{"formula": "strontium magnesium zirconium oxide (SrMg2Zr2O7)", "sg": "Imm2", "xc": "rigid-ion Morse (force field)", "remark": "doubtful", "volume of the unit cell [Å³]": 306.3, "number of formula units Z": 2}
{"formula": "CaMg5GaSn intermetallic", "sg": "C2/c", "xc": "DFT-PBEsol", "volume of the conventional unit cell [Å³]": 769.2, "number of atoms in the cell": 32, "volume per atom [Å³]": 24.04}
{"formula": "Ba2HgAsBi", "sg": "Cmc21", "xc": "DFT-PBEsol", "volume of the conventional unit cell (Z = 4) [Å³]": 689.1}
{"formula": "SeS2 (selenium disulphide)", "sg": "C2", "xc": "PET-MAD-S 1.6+D3(BJ) (machine-learned potential)", "remark": "doubtful: it relaxed to a cell whose proportions differ from the given one's by over 8%", "conventional cell volume [Å³]": 313.1, "number of atoms in the cell": 12, "volume per atom [Å³]": 26.09}
{"formula": "sodium calcium chloride (NaCaCl3)", "sg": "R-3", "xc": "DFT-r2SCAN", "volume of the conventional unit cell (hexagonal axes, 30 atoms) [Å³]": 794.4}
{"formula": "Zn2Be2SeS3", "sg": "P21", "xc": "r²SCAN+rVV10", "volume of the unit cell [Å³]": 277.4, "number of formula units Z": 2, "volume per atom [Å³]": 17.34}
{"formula": "HfTa2Nb2W12Os2", "sg": "C2/m", "xc": "DFT-r2SCAN", "conventional cell volume [Å³]": 1240, "number of formula units Z": 4}
{"formula": "Sr6ZnAl intermetallic", "sg": "Pmmm", "xc": "DFT-r2SCAN", "cell volume V (8 atoms) [Å³]": 341.2}
{"formula": "Mg2GeO4", "sg": "Cmc21", "xc": "rigid-ion Morse (force field)", "cell volume V (28 atoms) [Å³]": 269.6, "volume per atom [Å³]": 9.628}
{"formula": "Sc2PtCu2", "sg": "I4/mmm", "xc": "MACE-MPA-0 (machine-learned potential)", "conventional cell volume (Z = 2) [Å³]": 164.4}
{"formula": "Ga2AsPSe6Te2", "sg": "P1", "xc": "DFT-PBEsol", "volume of the unit cell [Å³]": 323.4, "number of formula units Z": 1}
{"formula": "yttrium scandium aluminum nitride (YSc3Al2N6)", "sg": "P2/m", "xc": "vdW-DF3-opt2", "cell volume [Å³]": 132.6, "number of formula units Z": 1}
{"formula": "K2Ga2Sb2O7", "sg": "P-3m1", "xc": "DFT-r2SCAN", "unit cell volume (13 atoms) [Å³]": 235.4}
{"formula": "B4N3P", "sg": "Imm2", "xc": "PBE+D4", "cell volume (16 atoms) [Å³]": 166.8}
{"formula": "VCuAl2 intermetallic", "sg": "P4/mmm", "xc": "DFT-r2SCAN", "cell volume [Å³]": 54.48, "number of atoms in the cell": 4}
{"formula": "AgTlSTe", "sg": "P1", "xc": "DFT-PBE", "unit-cell volume (16 atoms) [Å³]": 497.7}
{"formula": "Cs3BiS4", "sg": "R3c", "xc": "DFT-r2SCAN", "cell volume (hexagonal axes, Z = 6) [Å³]": 1837, "volume per atom [Å³]": 38.28}
{"formula": "lead tin arsenide (PbSnAs2)", "sg": "R3m", "xc": "PBE+D3(BJ)", "volume of the conventional unit cell (hexagonal axes) [Å³]": 403.1, "number of formula units Z": 3}
{"formula": "Ti3SiC", "sg": "Cmcm", "xc": "DFT-PBEsol", "cell volume V (20 atoms) [Å³]": 264.6, "volume per atom [Å³]": 13.23}
{"formula": "TiMo intermetallic", "sg": "Cmmm", "xc": "DFT-PBEsol", "unit cell volume (4 atoms) [Å³]": 61.53}
{"formula": "Be2BPN4", "sg": "I-42m", "xc": "DFT-r2SCAN", "conventional cell volume [Å³]": 114.7, "number of formula units Z": 2, "volume per atom [Å³]": 7.170}
{"formula": "CuTlSi2As4", "sg": "I-4", "xc": "DFT-HSE06", "conventional cell volume [Å³]": 362.4, "number of formula units Z": 2, "volume per atom [Å³]": 22.65}
{"formula": "hexagonal nickel monoantimonide", "xc": "r²SCAN+rVV10", "volume of the unit cell [Å³]": 67.68, "number of atoms in the cell": 4, "volume per atom [Å³]": 16.92}
{"formula": "AgAlSn intermetallic", "sg": "P21/m", "xc": "DFT-r2SCAN", "volume of the unit cell [Å³]": 121.7, "number of formula units Z": 2}
{"formula": "Pt5Cu4 intermetallic", "sg": "I4/mmm", "xc": "DFT-r2SCAN", "volume of the unit cell (Z = 2) [Å³]": 248.1}
{"formula": "hafnium platinum silicide (HfPt2Si2)", "sg": "I4/mmm", "xc": "DFT-r2SCAN", "cell volume V [Å³]": 159.2, "number of formula units Z": 2, "volume per atom [Å³]": 15.92}
{"formula": "D022 titanium trialuminide", "xc": "DFT (LDA)", "unit cell volume [Å³]": 120.0, "number of atoms in the cell": 8}
{"formula": "Tl2Ge4O9", "sg": "P63/m", "xc": "DFT-r2SCAN", "unit-cell volume [Å³]": 422.1, "number of formula units Z": 2, "volume per atom [Å³]": 14.07}
{"formula": "MoO3·2H2O", "sg": "P21", "xc": "r²SCAN+rVV10", "unit cell volume (20 atoms) [Å³]": 184.6}
{"formula": "UO2 (uranous oxide)", "sg": "Fm-3m", "xc": "DFT-r2SCAN", "volume of the conventional unit cell [Å³]": 163.6, "number of formula units Z": 4}
{"formula": "Be4SeO3", "sg": "P-43m", "xc": "DFT-r2SCAN", "unit cell volume [Å³]": 73.33, "number of formula units Z": 1, "volume per atom [Å³]": 9.167}
{"formula": "CaCu2SiAs", "sg": "I4mm", "xc": "DFT (LDA)", "cell volume [Å³]": 158.8, "number of atoms in the cell": 10, "volume per atom [Å³]": 15.88}